{"formula": "SnIn4Se4", "sg": "Pa-3", "xc": "r2SCAN+rVV10", "unit cell volume (72 atoms) [Å³]": 2085}
{"formula": "Pd12ZrY3", "sg": "P4/mmm", "xc": "r²SCAN", "unit cell volume (Z = 1) [Å³]": 269.6, "volume per atom [Å³]": 16.85}
{"formula": "hafnium silicon selenide", "sg": "P4/nmm", "xc": "r²SCAN", "cell volume V (Z = 2) [Å³]": 115.2}
{"formula": "SnHf3N", "sg": "Cmcm", "xc": "r²SCAN", "volume of the conventional unit cell [Å³]": 351.0, "number of formula units Z": 4}
{"formula": "Cd4Se3Te", "sg": "R3m", "xc": "r2SCAN+SOC", "unit cell volume (hexagonal axes) [Å³]": 728.5, "number of formula units Z": 3}
{"formula": "barium oxide", "sg": "F-43m", "xc": "GGA-PBEsol", "unit cell volume [Å³]": 201.2, "number of atoms in the cell": 8}
{"formula": "LiNa5F6", "sg": "P-3m1", "xc": "PW91", "conventional cell volume [Å³]": 147.1, "number of atoms in the cell": 12}
{"formula": "TlCr", "sg": "Fd-3m", "xc": "HSE", "unit cell volume (16 atoms) [Å³]": 356.3, "volume per atom [Å³]": 22.27}
{"formula": "BiCd2PO6", "sg": "Cmc21", "xc": "HSE", "unit cell volume [Å³]": 542.3, "number of formula units Z": 4}
{"formula": "Al2Mn5K3Ge2O18", "sg": "P1", "xc": "r²SCAN", "unit cell volume (30 atoms) [Å³]": 408.9}
{"formula": "GaInSb2", "sg": "P-4m2", "xc": "DFT-LDA", "cell volume [Å³]": 245.5, "number of formula units Z": 2}
{"formula": "Fe2AgTlI8", "sg": "C2/m", "xc": "r2SCAN+U+rVV10", "unit cell volume (24 atoms) [Å³]": 951.1}
{"formula": "Hf2C", "sg": "P42/mnm", "xc": "PET-OMat-S (machine-learned potential)", "unit cell volume [Å³]": 98.42, "number of formula units Z": 2}
{"formula": "Zn2PbSeTe2", "sg": "Imm2", "xc": "GGA-PBEsol", "unit-cell volume [Å³]": 372.8, "number of atoms in the cell": 12}
{"formula": "AuCu2PSe4", "sg": "Pmn21", "xc": "r²SCAN", "unit cell volume (16 atoms) [Å³]": 345.3, "volume per atom [Å³]": 21.58}
{"formula": "rock-salt titanium carbide", "xc": "SCAN", "unit cell volume (Z = 4) [Å³]": 80.92}
{"formula": "body-centered tetragonal indium", "xc": "GGA-PBEsol", "volume of the unit cell (2 atoms) [Å³]": 50.50}
{"formula": "InAl3S4Se2", "sg": "Cm", "xc": "r²SCAN", "unit cell volume (20 atoms) [Å³]": 523.1}
{"formula": "platinum(II) sulfide", "sg": "P42/mmc", "xc": "optB88-vdW", "cell volume (4 atoms) [Å³]": 76.58}
{"formula": "InCa3P3", "sg": "Pnma", "xc": "r²SCAN", "unit cell volume [Å³]": 674.2, "number of atoms in the cell": 28, "volume per atom [Å³]": 24.08}
{"formula": "strontium hexafluorotitanate", "sg": "R-3m", "xc": "HSE", "volume of the conventional unit cell (hexagonal axes) [Å³]": 317.1, "number of formula units Z": 3}
{"formula": "GaTa2C", "sg": "R3m", "xc": "r²SCAN", "unit cell volume (hexagonal axes, Z = 3) [Å³]": 169.6}
{"formula": "potassium calcium bromide", "sg": "R-3", "xc": "PET-OMat-S (machine-learned potential)", "unit cell volume (hexagonal axes) [Å³]": 1129, "number of atoms in the cell": 30}
{"formula": "SnNbPb2O6", "sg": "P4mm", "xc": "MACE-MPA-0 (machine-learned potential)", "remark": "doubtful: it relaxed to a cell whose proportions differ from the given one's by over 8%", "unit cell volume (Z = 1) [Å³]": 155.6}